DFT results

With r2SCAN meta-GGA, we obtain for Hf2Au2In [P42/mnm] a bulk modulus of 146 GPa. With HSE06 with spin–orbit coupling, we obtain for CdSe0.25Te0.75/InSb on InSb(110) a hole barrier from the first layer into the second of -0.779 eV, a theoretical first layer's gap of 1.034 eV and a theoretical second layer's gap of 0.077 eV.